{"formula": "anti-K2NiF4-type Ca4Bi2O", "case": "electrons", "xc": "HSE06 + spin-orbit coupling", "maximum S²σ/τ at 300 K [×10¹⁰ W/(m K² s)]": 4.9, "maximum S²σ/τ at 600 K [×10¹⁰ W/(m K² s)]": 17, "maximum S²σ/τ at 900 K [×10¹⁰ W/(m K² s)]": 33}
{"formula": "HoNiBi", "sg": "F-43m, cubic", "case": "holes", "xc": "HSE", "maximum S²σ/τ at 300 K [×10¹⁰ W/(m K² s)]": 8.2, "maximum S²σ/τ at 600 K [×10¹⁰ W/(m K² s)]": 21, "maximum S²σ/τ at 900 K [×10¹⁰ W/(m K² s)]": 36}
{"formula": "barium oxide chloride", "sg": "P63mc, hexagonal", "case": "holes", "xc": "HSE06 + spin-orbit coupling", "remark": "The holes are so heavy that they may hop rather than move in bands, which the calculation assumes", "maximum S²σ/τ at 300 K [×10¹⁰ W/(m K² s)]": 6.0, "maximum S²σ/τ at 600 K [×10¹⁰ W/(m K² s)]": 5.0, "maximum S²σ/τ at 900 K [×10¹⁰ W/(m K² s)]": 3.9}
{"formula": "InGa3N4", "sg": "Cm, monoclinic", "case": "electrons", "xc": "HSE06 + spin-orbit coupling", "maximum S²σ/τ at 300 K [×10¹⁰ W/(m K² s)]": 1.7, "maximum S²σ/τ at 600 K [×10¹⁰ W/(m K² s)]": 4.6, "maximum S²σ/τ at 900 K [×10¹⁰ W/(m K² s)]": 8.2}
{"formula": "Sc2O2(SeO3)", "sg": "P21/c, monoclinic", "case": "holes", "xc": "HSE06 + spin-orbit coupling", "remark": "The holes are so heavy that they may hop rather than move in bands, which the calculation assumes", "maximum S²σ/τ at 300 K [×10¹⁰ W/(m K² s)]": 6.6, "maximum S²σ/τ at 600 K [×10¹⁰ W/(m K² s)]": 12, "maximum S²σ/τ at 900 K [×10¹⁰ W/(m K² s)]": 13}
{"formula": "C10H24BrN2NaO5", "sg": "C2", "case": "holes", "xc": "r²SCAN + spin-orbit coupling", "remark": "The holes are so heavy that they may hop rather than move in bands, which the calculation assumes", "maximum S²σ/τ at 300 K [×10¹⁰ W/(m K² s)]": 1.4, "maximum S²σ/τ at 600 K [×10¹⁰ W/(m K² s)]": 0.97, "maximum S²σ/τ at 900 K [×10¹⁰ W/(m K² s)]": 0.78}
{"formula": "Be2Si2AsP3", "sg": "C2, monoclinic", "case": "holes", "xc": "r²SCAN + spin-orbit coupling", "maximum S²σ/τ at 300 K [×10¹⁰ W/(m K² s)]": 15, "maximum S²σ/τ at 600 K [×10¹⁰ W/(m K² s)]": 46, "maximum S²σ/τ at 900 K [×10¹⁰ W/(m K² s)]": 83}
{"formula": "ScGa3N4", "sg": "Cm, monoclinic", "case": "holes", "xc": "r²SCAN + spin-orbit coupling", "maximum S²σ/τ at 300 K [×10¹⁰ W/(m K² s)]": 19, "maximum S²σ/τ at 600 K [×10¹⁰ W/(m K² s)]": 38, "maximum S²σ/τ at 900 K [×10¹⁰ W/(m K² s)]": 46}